Simulation summary

formula & space group & theory & unit cell volume [Å³] & number of atoms in the cell \\
\hline
Li2CdTiO4 (lithium cadmium titanium oxide) & No. 31 & HSE06 & 193.4 & 16 \\